Simulation summary

With DD-RSH-CAM, we obtain for H at an interstitial site in La2Hf2O7 pyrochlore a charge-state transition level (1+/1−) referenced to the VBM of 4.56 eV and a charge-state transition level (1+/1−) under the CBM of 2.64 eV.

With HSE, we obtain for Li at an interstitial site in calcite-type ZnCO3 (remark: further charges may be stable) a charge-state transition level (1+/0) referenced to the VBM of 4.64 eV and a charge-state transition level (1+/0) under the CBM of 1.19 eV.